At the G0W0 with the Wannier-Mott model (from r2SCAN) level, hexagonal Na₃Ba₃GaAs₄ [P6₃mc, no. 186] (remark: with the binding by the Wannier-Mott model) shows a calculated optical band gap (G0W0-BSE) of 1.19 eV and a G0W0-BSE energy of the first direct exciton of 1.19 eV.

At the G0W0 with the Wannier-Mott model (from r2SCAN) level, B1 CaPo (remark: estimated for the indirect exciton, with the direct one at 3.04 eV, and with the binding by the Wannier-Mott model) shows a calculated optical band gap (G0W0-BSE) of 2.89 eV.